Formula; Symmetry; Functional; Absorption of a small sphere in water (400 to 700 nm) [μm²/μm³]; Absorption of a small sphere in water (700 to 1350 nm) [μm²/μm³]
AgZn7Al12; R-3; r2SCAN; 3.1; 0.75
Hf7As2P2; No. 44; r2SCAN; 14; 5.1
Cu2PdAlSe4; No. 121; r2SCAN; 28; 15
Y2Ti2O5Te2; No. 139; r2SCAN+rVV10; 6.0; 1.6
TiCuGa; Cmcm; r2SCAN; 13; 4.7
BaNi4In6; No. 121; r2SCAN; 12; 3.3
Ta2NbZn; No. 11; r2SCAN; 15; 4.2
Y2Fe3Ir; No. 194; r2SCAN; 15; 4.5